First-principles data

[HSEsol] Sc5Sb4Se [No. 87]: calculated band gap = 0.00 eV